compound	space group	theory	result
aluminum telluride (Al₂Te₃)	P3m1	r2SCAN+rVV10	unit cell volume (Z = 1) 148.8 Å³; volume per atom 29.77 Å³
C	R3̄m	GFN1-xTB (tight binding)	unit cell volume (hexagonal axes) 103.3 Å³; number of atoms in the cell 12; volume per atom 8.606 Å³
Rh-Cu-Al compound Rh₄CuAl₃	Pmmm	DFT-r2SCAN	unit cell volume (8 atoms) 104.5 Å³; volume per atom 13.07 Å³
titanium nickel antimonide (TiNiSb)	P6₃mc	DFT (LDA)	unit cell volume 94.04 Å³; number of formula units Z 2